trigonal Al4 Cr2 O9 (01-11) (P-3c1), half a layer of O termination above Al, half a layer of O and O, from the bulk band edges / HSE06 / surface electron affinity 1.8 eV